Simulation summary

Q: What does r²SCAN give for orthorhombic Ge6MoZr2 in C222?
A: The cell volume per atom is 17 Å³/atom.

Task: estimate the r²SCAN result for orthorhombic InNb12Sb3 in Pmmm.
Answer: second-order elastic constant C11 291 GPa, second-order elastic constant C12 121 GPa, second-order elastic constant C13 112 GPa, second-order elastic constant C22 290 GPa, second-order elastic constant C23 117 GPa and second-order elastic constant C33 291 GPa

Task: estimate the r2SCAN+rVV10 result for a-Si0.441N0.559:H (32 at.% H, 2.522 g/cm3) (remark: a learned potential made the glass).
Answer: constant-volume specific heat (harmonic approximation, 100 K) 0.211 kJ/(kg K), constant-volume specific heat (harmonic approximation, 150 K) 0.382 kJ/(kg K), constant-volume specific heat (harmonic approximation, 200 K) 0.546 kJ/(kg K), constant-volume specific heat (harmonic approximation, 250 K) 0.696 kJ/(kg K), constant-volume specific heat (harmonic approximation, 300 K) 0.829 kJ/(kg K) and constant-volume specific heat (harmonic approximation, 400 K) 1.04 kJ/(kg K)

Task: estimate the r²SCAN result for orthorhombic NiPt2 in Cmcm.
Answer: magnetization M 0.5 μB/atom

Q: What does r2SCAN+rVV10 give for tetragonal BeHgTe2 in I-42d (remark: without LO-TO splitting)?
A: The top zone-centre optical mode is 458 1/cm.

Task: estimate the r2SCAN+rVV10 result for trigonal CsI6LiTc in P312.
Answer: average spin moment per Tc atom including induced moments 3 Bohr magnetons

Task: estimate the r²SCAN result for Ag3Zn7Al2 in P2/m.
Answer: absorptive part of the interband relative permittivity at 0.5 eV 112, absorptive part of the interband relative permittivity at 0.75 eV 81, absorptive part of the interband relative permittivity at 1 eV 76, absorptive part of the interband relative permittivity at 1.25 eV 62, absorptive part of the interband relative permittivity at 1.5 eV 48 and absorptive part of the interband relative permittivity at 2 eV 28

Q: What does r²SCAN give for calcium ferrite-type strontium indate?
A: The second-order elastic constant C44 is 70.6 GPa, the second-order elastic constant C55 is 70.0 GPa and the second-order elastic constant C66 is 62.5 GPa.

Q: What does r2SCAN+rVV10 give for K2CaMgBr6 in P21/c?
A: The conduction-band effective mass is 0.35 m0.

Q: What does r2SCAN+rVV10 with HSE06 band edges give for ZnO(10−10) with a Rh(111) overlayer?
A: The Schottky barrier to the conduction band is 0.461 eV.

Q: What does HSE give for a Sr atom occupying an Ag lattice site in tetragonal AgAl2CuTe4 in I-42m?
A: The trap level E_t − E_v (1+/0) is 1.47 eV and the trap depth E_c − E_t (1+/0) is 0.02 eV.

Task: estimate the r²SCAN result for the 121Sb Mössbauer spectrum of PtBiSb in P213.
Answer: Sb isomer shift δ (vs. InSb) -0.37 mm/s, Sb quadrupole coupling constant -1.38 mm/s, principal EFG component V_zz at the Sb site 3.15 ×10²¹ V/m² and EFG asymmetry parameter η at the Sb site 0.00

Task: estimate the r2SCAN shifted to the HSE06 gap result for trigonal AsBaHMg in P3m1.
Answer: real part of the refractive index at 589 nm with the electric field perpendicular to c 3.02 and refractive index n in the crystallographic c direction at λ = 589 nm 2.91

Task: estimate the r2SCAN+rVV10 result for triclinic C2H8AgN2O4Re in P-1.
Answer: second-order elastic constant C11 30.7 GPa, second-order elastic constant C12 19.2 GPa, second-order elastic constant C13 16.9 GPa, second-order elastic constant C22 43.9 GPa, second-order elastic constant C23 21.2 GPa and second-order elastic constant C33 36.3 GPa

Q: What does r²SCAN give for orthorhombic AlCa3Zn3 in Cmcm?
A: The temperature coefficient of resistivity at room temperature is 0.36 % per K, the electrical resistivity at 77 K is 5.7 micro-ohm cm, the 300 K resistivity of a 8 nm line along the most conductive of the three axes is 31 micro-ohm cm, the current-weighted electron mean free path at room temperature is 6.4 nm, the transport relaxation time τ_tr (Drude model, 300 K) is 12 fs and the carrier thermal conductivity at room temperature according to the Wiedemann–Franz law is 22 W/(m·K).

Task: estimate the r2SCAN with HSE06 band edges result for a N atom occupying a P lattice site in cubic Ag3P6Si3Sn2 in I-43m (growth conditions giving the lowest defect formation energy).
Answer: E_f(q = 0, E_F = E_VBM) 1.88 eV